Calculated properties

CaBiSe2Br in C2/m; DFT (r2SCAN); theoretical density 5.27 g cm⁻³; energy above the convex hull of competing phases 24 meV/atom; energy of cohesion 3.50 eV per atom
Sc-Pb compound Sc2Pb in P63/mmc, #194; DFT (r2SCAN); theoretical density 7.036 g cm⁻³; avg. NN distance rNN 3.001 angstrom; unit-cell edge length a 5.104 angstrom; lattice parameter c 6.216 angstrom; Pb-site bond length averaged over the 11 nearest neighbours 3.186 angstrom